Computed values

fcc copper, uniaxial strain ∥ [001]: +2% by r2SCAN => ρλ perpendicular to the c-axis 6.604 10⁻¹⁶ Ω m², (ρλ)_c 6.535 10⁻¹⁶ Ω m², E_strain 0.894 meV/atom, uniaxial stress σ (positive in tension) 1.573 GPa